Computed values

Rh2SbAs [Pmc21]
functional: r²SCAN
Re(ε) at 633 nm: 7.8
Im(ε) at 633 nm: 22